Calculated properties

* Fe21Ta2B6 [Fm-3m, no. 225]: DFT (r2SCAN) conventional cell volume (Z = 4) 1228 Å³
* Sc6GeC2Se3 [C2/m]: DFT (r2SCAN) unit-cell volume (24 atoms) 429.6 Å³